DFT results

Formula  Space group  Case  Theory  Remark  Result  experimental value
Zn4InGaO7  P63/mmc, #194  -1.2% (11-20) biaxial strain  DFT (r2SCAN)  -  calculated smallest direct gap 1.551 eV  -
I-42d CuGaSe2(110) on Fm-3m CeO2(110)  -  -  r2SCAN+rVV10 with HSE06 band edges  -  valence offset (film less substrate) 2.22 eV; conduction offset (film less substrate) 0.10 eV  -
Ag2CdVTe4  I-42m  -  DFT (PBEsol)  -  volume 30.5 Å³/atom  -
LaMn2Si2  I4/mmm, #139  double counting: fixed, bands: pbesol, kelvin: 600  PBEsol+DMFT at 600 K with a fixed double counting, paramagnetic  -  paramagnet's gap by DMFT 0.0 eV; lasting local moment by DMFT 3.05 μB; instantaneous local moment by DMFT 3.33 μB  -
LiTiNbPd  P4/nmm, #129  -  DFT (r2SCAN)  -  density 6.55 g/cm³; energy above competing phases 23 meV/atom; states at Fermi level 0.70 per eV per atom  -
Sm3Os  Pnma, #62  -  DFT (r2SCAN)  -  mean Bader charge (Sm) 0.86 e; mean Bader charge (Os) -2.59 e  -
K2AgAs3Se6  P21/c, #14  Ag-on-As antisite, Wyckoff position 4e at (0.28, 0.09, 0.66)  hybrid DFT (HSE06)  further charges may be stable  transition level above valence band (+1/0) 0.04 eV; transition level below conduction band (+1/0) 2.10 eV; transition level above valence band (0/-2) 1.08 eV; transition level below conduction band (0/-2) 1.06 eV  -
Rb3La2BiSe6  C2/m, #12  -  r2SCAN+rVV10  -  electron mass (at 2° from the normal to the ab plane) 0.70 m_e; electron mass (across that direction) 1.1 m_e  -
LaZrCu  Cmcm, #63  -  DFT (r2SCAN)  -  wavelength (dip in reflectance) 620 nm; reflectance (dip in reflectance) 56 %  -
Rb3Y3HfSe8  R-3m, #166  -  r2SCAN+rVV10  -  hole mass (in the ab plane) 0.49 m_e; hole mass (along c) 8.4 m_e  -
W2Ru5Pt  Amm2, #38  -  r2SCAN+rVV10  doubtful: the average over energy may be far from the value at the Fermi level itself, and can even change the other way  density of states within about 0.2 eV of the Fermi level 0.611 states/eV per atom  -
ScIrPt2  P4/mmm, #123  -  DFT (r2SCAN)  -  volume 15.4 Å³/atom  -
PbCN2 (lead cyanamide)  Pnma, #62  -  r2SCAN+rVV10  -  electron mass within layers 0.55 m_e; electron density of states mass 0.89 m_e; effective density of conduction states at 300 K 2.1e+19 per cm³; distance to the next conduction band 0.00 eV; hole mass 0.89 m_e; hole mass within layers 0.68 m_e  -
Ta4RhIn  I422, #97  -  DFT (PBEsol)  -  density of states within about 0.2 eV of the Fermi level 0.941 states/eV per atom  -
InGaNSb(1 0 0) slab  Pmn21, #31  11.5 Å thick film  DFT-LDA  -  surface electron affinity 4.55 eV  -
Sr12Co10O27  P1  -  r2SCAN+U  -  formation energy -2.18 eV/atom  -
In6WO12  R-3, #148  O vacancy, on the 18f position with (x, y, z) = (0.02, 0.18, 0.88)  r2SCAN with HSE06 band edges  further charges may be stable  zero phonon line (hole capture at charge +1) 3.28 eV; relaxation energy (hole capture at charge +1) 1.05 eV; mean phonon energy (hole capture at charge +1) 66 meV; lower bound on the Huang Rhys factor (hole capture at charge +1) 15.9; classical barrier to nonradiative capture (hole capture at charge +1) 1.17 eV; emission peak if radiative (hole capture at charge +1) 2.22 eV  -
YMg2Pt  Cmcm  (100) surface, ending in YMg2Pt over YMg2Pt  DFT (r2SCAN)  -  outer atoms move out from slab middle (Y) -0.18 Å; outer atoms move out from slab middle (Pt) -0.22 Å; outer atoms move out from slab middle (Mg) 0.04 Å  -
AgNbO3  Pm-3m  -  DFT (r2SCAN)  -  electrons per atom (filled shells, Ag 4d) 9.9; band centre from the valence band top (filled shells, Ag 4d) -1.34 eV; electrons per atom (filled shells, Nb 4d) 2.5; band centre from the valence band top (filled shells, Nb 4d) -4.29 eV; electrons per atom (filled shells, O 2p) 4.9; band centre from the valence band top (filled shells, O 2p) -2.73 eV  -
MgSeO4 (magnesium selenate)  Cmcm, #63  Mg vacancy  r2SCAN with HSE06 band edges  -  transition level above valence band (-1/-2) 2.50 eV; transition level below conduction band (-1/-2) 2.84 eV  -
MgZnSeS  P3m1  at 300 K  DFT (r2SCAN)  -  lattice thermal conductivity 13 W/(m K); isotopically pure lattice thermal conductivity 13 W/(m K); lattice thermal conductivity in 100 nm grains 6.2 W/(m K); lattice thermal diffusivity 7.6 mm²/s; isochoric heat capacity 1.66 MJ/(m³ K); heat capacity weighted anharmonic linewidth percent of frequency 1.6  -
RbCuF6  R-3, #148  -  hybrid DFT (HSE06)  -  elastic constant C44 4.21 GPa; Poisson's ratio (Hill average) 0.308; longitudinal speed of sound in a polycrystal 2.346 km/s; transverse speed of sound in a polycrystal 1.236 km/s; elastic Debye temperature 162.9 K  -
CuZn2Ga  P4/mmm, #123  -  DFT (r2SCAN)  -  absorption of a small sphere in water (400 to 700 nm) 7.6 μm²/μm³; absorption of a small sphere in water (700 to 1350 nm) 2.5 μm²/μm³  -
BaO2 (barium peroxide)  C2/c, #15  -  DFT (r2SCAN)  -  shear modulus 35.4 GPa; Young's modulus 90.4 GPa; Poisson ratio 0.28; density 5.65 g/cm³; hydrostatic bulk modulus 66.5 GPa; universal anisotropy index 0.26  BaO2 (I4/mmm): bulk modulus 105 GPa; BaO2 (tetragonal, I4/mmm): density 5.43 g/cm³
CoPd7  Fm-3m, #225  -  DFT (r2SCAN)  metallic, and in good metals electrons carry most of the heat  electronic thermal conductivity by Wiedemann Franz at 300 K (PBEsol) 130 W/(m K); bulk over shear modulus 2.79; longitudinal sound speed 4.85 km/s; transverse sound speed 2.39 km/s; mean sound speed 2.68 km/s; Debye temperature 327 K; minimum lattice thermal conductivity 0.90 W/(m K)  -
CaO(100)/Cu2ZnGeS4(001) heterojunction  -  -  r2SCAN+rVV10 with HSE06 band edges  -  valence offset (film less substrate) -1.31 eV; conduction offset (film less substrate) 2.34 eV  -
FeRh2Ir  I4/mmm, #139  -  DFT (r2SCAN)  -  field gradient's asymmetry (Fe) 0.25; field gradient Vzz (Rh) 1.23 ×10²¹ V/m²; field gradient's asymmetry (Rh) 0.41  -
Bi3VO7  P-1, #2  -  DFT (r2SCAN)  -  energy above hull 0.0 meV/atom; cohesive energy 4.62 eV/atom; density 7.63 g/cm³; formation energy with spin-orbit coupling -1.641 eV/atom  -
Ho11In6Si4  I4/mmm  -  DFT (r2SCAN)  -  shear modulus 45.8 GPa; Young's modulus 114 GPa; Poisson ratio 0.24; density 8.34 g/cm³; hydrostatic bulk modulus 73.0 GPa; universal anisotropy index 0.06  -
FePdCu2  P4mm  +1% uniaxial strain along [100]  DFT (r2SCAN)  -  lowest optical phonon at the zone centre (negative if imaginary) 116.3 cm⁻¹  -
Mg4SeO3  Pm-3m  -  PET-OMAD-S (machine-learned potential)  -  shear modulus (Hill average) 75.49 GPa; Young's modulus (Hill average) 184.1 GPa; highest zone-centre vibration of the computed cell 552.3 cm⁻¹; Poisson's ratio (Hill average) 0.219; longitudinal speed of sound in a polycrystal 7.533 km/s; transverse speed of sound in a polycrystal 4.518 km/s  -
Ba2SnGeTe5  Cmc21, #36  -  r2SCAN+rVV10  -  states at the Fermi level per eV per atom of its element (Ba 5d) 0.047; states at the Fermi level per eV per atom of its element (Sn 5s) 0.28; states at the Fermi level per eV per atom of its element (Sn 5p) 0.063; states at the Fermi level per eV per atom of its element (Ge 4s) 0.049; states at the Fermi level per eV per atom of its element (Ge 4p) 0.080; states at the Fermi level per eV per atom of its element (Te 5s) 0.005  -